Crystal  Space group  Method  Fröhlich-model mass m* of valence-band holes [m_e]  Electron effective mass in the Fröhlich model [m_e]
NaSmTe2  R-3m  r²SCAN  0.52  0.49
tetragonal Cd₂TeSe  No. 115  r²SCAN  0.49  0.091